Q: What does GGA-PBEsol give for Cs3AuS (P63/mmc)?
A: The volume of the unit cell (Z = 2) is 484.9 Å³ and the volume per atom is 48.49 Å³.

Q: What does r²SCAN give for LiPO3 (C2/c)?
A: The volume of the unit cell is 414.4 Å³ and the number of formula units Z is 8.

Q: What does GGA-PBE give for LiScCu2 (Fm-3m)?
A: The volume of the unit cell is 247.2 Å³ and the number of formula units Z is 4.

Task: estimate the PET-OMat-S (machine-learned potential) result for TaFe2Al (P4/mmm).
Answer: volume of the unit cell 52.19 Å³ and number of atoms in the cell 4

Q: What does r²SCAN give for NiPt2 (Fm-3m)?
A: The volume of the unit cell (12 atoms) is 188.4 Å³ and the volume per atom is 15.70 Å³.

Q: What does PBE0 give for TmAu3 (Pmmn)?
A: The volume of the unit cell is 154.1 Å³ and the number of atoms in the cell is 8.

Task: estimate the Stillinger-Weber (force field) result for Cd3Zn2S2Se3 (R3m).
Answer: volume of the unit cell (hexagonal axes) 729.7 Å³ and number of formula units Z 3

Task: estimate the SevenNet-0 (machine-learned potential) result for AlGa3N4 (Pmm2).
Answer: volume of the unit cell 91.57 Å³ and number of atoms in the cell 8

Q: What does PET-OMAD-S (machine-learned potential) give for In4PBi2Sb (I-4)?
A: The volume of the unit cell is 535.2 Å³ and the number of atoms in the cell is 16.

Task: estimate the GGA-PBE result for RhCu5Al2 (R-3m).
Answer: volume of the unit cell (hexagonal axes, 24 atoms) 306.0 Å³ and volume per atom 12.75 Å³

Task: estimate the SevenNet-0 (machine-learned potential) result for ilmenite ZnSnO3.
Answer: volume of the unit cell (hexagonal axes, Z = 6) 357.5 Å³ and volume per atom 11.92 Å³

Task: estimate the MS0 result for Cu2In (C2/c).
Answer: volume of the unit cell 173.6 Å³ and number of formula units Z 4

Task: estimate the GGA-PBE result for TiPtZn2 (Fm-3m).
Answer: volume of the unit cell 235.7 Å³, number of formula units Z 4 and volume per atom 14.73 Å³

Q: What does GGA-PBEsol give for SnBiSbSe4 (R3m)?
A: The volume of the unit cell (hexagonal axes) is 543.5 Å³, the number of atoms in the cell is 21 and the volume per atom is 25.88 Å³.

Task: estimate the r²SCAN result for Nb2BAs (P63/mmc).
Answer: volume of the unit cell (Z = 2) 119.2 Å³

Task: estimate the rigid-ion Morse (force field) result for BaCaSn2O6 (P4/mmm).
Answer: volume of the unit cell 134.8 Å³ and number of atoms in the cell 10